Calculated properties

formula  symmetry  system  method  VBM depth below vacuum [eV]
Mn4B2S6O25  P-3  (0001) slab, outermost layer Mn, subsurface 3 O, from the bulk band edges  hybrid DFT (HSE06)  6.8
Ba2CuMn2F14  C2/c  (001) surface  r2SCAN+U  7.0
CaZnO2  Pna21  (010) slab, outermost layer O, subsurface CaZn, O and CaZnO, from the bulk band edges  hybrid DFT (HSE06)  5.7
AgBi3S5  C2/m  (001) slab, outermost layer a half-occupied layer of Ag, subsurface S, from the bulk band edges  DFT (r2SCAN)  4.9